First-principles data

* RbTlO2 (space group R-3m, #166): DFT (PBEsol) lowest zone-centre optic mode frequency (negative when imaginary) 71.46 cm^-1, mean κ_lat (T = 300 K) 4.052 W/(m·K), κL perpendicular to c at 300 K 4.611 W/(m·K), phonon thermal conductivity along the c-axis at 300 K 2.934 W/(m·K), average lattice thermal conductivity of the isotopically pure crystal at 300 K 4.072 W/(m·K)
* ordered Zr0.5Ti0.5Se2 (space group P2/m, #10), isolated sheet, number of layers: 1: PBE+D3(BJ) cleavage energy Ecl 0.50 J/m^2